Simulation summary

crystal & space group & method & calculated min. direct gap (incl. SOC) [eV] \\
\hline
AlKO$_{8}$Pt$_{3}$ & Cm, #8 & DFT (r2SCAN) & 1.81 \\
CsHSn & P2$_{1}$/m, #11 & r2SCAN+rVV10 & 0.99 \\
Rb2LiAlBi2 & Ibam & r2SCAN+rVV10 & 0.52 \\
Bi$_{3}$Rb$_{3}$S$_{8}$Sn & R$\bar{3}$m, #166 & r2SCAN+rVV10 & 1.84 \\